First-principles data

Zr<sub>16.67</sub>Si<sub>16.67</sub>O<sub>66.67</sub> glass, Si-site P, mean over sites, Fermi level at the valence band's top, against black P and Si / r²SCAN (remark: the same calculation in HSE06 failed its lab check; a learned potential made the glass) / E<sub>f</sub> (q = +1) -0.42 eV / E<sub>f</sub> (q = 0) 3.48 eV / E<sub>f</sub> (q = -1) 6.29 eV